First-principles data

r2SCAN+rVV10 predicts that HgPt2Te4 (Fd-3m) has a volume of the unit cell of 1561 Å³, a number of formula units Z of 8 and a volume per atom of 27.87 Å³.

r2SCAN+U gives Sr2MgMoO6 (I4/m) a volume of the conventional unit cell of 246.0 Å³, a number of atoms in the cell of 20 and a volume per atom of 12.30 Å³.

r2SCAN predicts that Li2BaRuSi (P4/nmm) has a cell volume of 248.9 Å³, a number of formula units Z of 2 and a volume per atom of 24.89 Å³.

HSE06 predicts that Li2MnSiO4(O2) (P2_1/m) has a volume of the unit cell of 185.8 Å³ and a number of atoms in the cell of 20.

r2SCAN gives V6Ga2C (I4/mmm) a unit cell volume (Z = 2) of 230.6 Å³ and a volume per atom of 12.81 Å³.

rev-vdW-DF2 gives gallium antimonide (GaSb) a unit cell volume (8 atoms) of 235.5 Å³.

r2SCAN+U predicts that FeTi4Ge3O16 (Pmmm) has a volume of the conventional unit cell (Z = 1) of 240.0 Å³.

HISS predicts that Sr3Cu2O5 (Immm) has a unit cell volume of 275.9 Å³ and a number of atoms in the cell of 20.

vdW-DF3-opt2 predicts that PbBi2S4 (Pnma) has a unit cell volume (28 atoms) of 698.3 Å³.

r2SCAN predicts that PbYb2Cl6 (P2_1/m) has a cell volume V (18 atoms) of 516.6 Å³.

MACE-MPA-0 (machine-learned potential) gives YSc2S3 (P-3m1) a cell volume V of 113.0 Å³, a number of formula units Z of 1 and a volume per atom of 18.84 Å³.

PBEsol predicts that NaAu2AlF6 (R-3) has a volume of the unit cell (hexagonal axes) of 386.8 Å³ and a number of atoms in the cell of 30.

MACE-MPA-0 (machine-learned potential) predicts that WVC2 (R3m) has a conventional cell volume (hexagonal axes) of 141.1 Å³ and a number of formula units Z of 3.

PBE gives InGaAl2P3As (Cm) a unit cell volume of 364.5 Å³ and a number of formula units Z of 2.

MS2 gives HfSnO4 (Cmmm) a unit cell volume (Z = 2) of 147.2 Å³.

LDA predicts that RbKAuSb (P2_1/m) has a volume of the conventional unit cell of 257.0 Å³, a number of atoms in the cell of 8 and a volume per atom of 32.13 Å³.